Computed values

At the DFT (r2SCAN) level, Zn16SnP12 (#15) shows a crystallographic density Dx of 4.63 g cm⁻³, a formation energy ΔEcp relative to the most competing phases of 31 meV per atom and a cohesion energy of 2.57 eV/atom.

In experiments on unstrained TiAu2 (I4/mmm), a = 3.43 Å. According to DFT (PBEsol), TiAu2 (#139) (-1.5% biaxial strain in the (110) plane) has an a of 3.413 Å, a cell parameter along the c axis of 8.372 Å, a crystallographic density Dx of 15.05 g cm⁻³, a mean distance to the closest neighbouring atom of 2.756 Å, a shortest bond length from Ti to its first coordination sphere of 2.756 Å and a longest Ti–neighbour distance in the first coordination sphere of 2.806 Å.

According to DD-r²SCANH, Hf2GeSiO8 (#35) has a theoretical smallest direct gap of 5.573 eV.

At the rVV10 level, Si2HCl5 (#14) shows a theoretical smallest direct gap of 4.667 eV.

According to DFT (r2SCAN), Y12Ni6Pd (#204) has an electric field gradient Vzz at Pd of 0.00 ×10²¹ V/m².

At the DFT (r2SCAN) level, YPdP (#187) shows a N(E) within ~0.2 eV of EF of 0.371 states/eV per atom, an average band velocity magnitude at EF of 4.754 10⁵ m/s, a modulus of rigidity (Hill average) of 48.92 GPa, an E_Hill of 129.7 GPa, a single-crystal elastic constant C11 of 221.9 GPa and a single-crystal elastic constant C12 of 136.8 GPa.

According to SevenNet-0 (machine-learned potential), Al2ZnGeO6 (#146) (remark: without LO-TO splitting) has a top zone-centre optical mode of 697 cm^-1.

According to DFT (r2SCAN), Ba12La8Ti8TaNb7O60 (P3m1) has a theoretical bandgap energy of 3.0 eV.

According to r²SCAN+rVV10, As0.42Se0.35Te0.23 glass (remark: a learned potential made the glass; this method failed its lab check; its conductivities tend to be low) has an Allen–Feldman (AF) thermal conductivity at T = 300 K of 0.142 W m-1 K-1 and a thermal diffusivity a (T = 300 K) of 0.109 mm²/s.

According to DFT (r2SCAN), Mg4TaPd15 (P4/mmm) has an unscreened free-carrier plasma energy ħω_p of 3.79 eV, a minimum unscreened ħω_p over polarizations of 3.08 eV, a plasmonic quality factor −ε1/ε2 at 633 nm of 0.10, an absorptance averaged over the solar spectrum in the opaque limit of 37 %, a visible light transmittance of a 10 nm film of 19 % and a width of the hyperbolic region of 0.00 eV.

According to DFT-LDA, TaMo5Pt2 (#115) has a N(E) within ~0.2 eV of EF of 1.084 states/eV per atom.

At the hybrid DFT (HSE06) level, RbKNiBr4 (#11) shows a theoretical bandgap energy of 3.4 eV.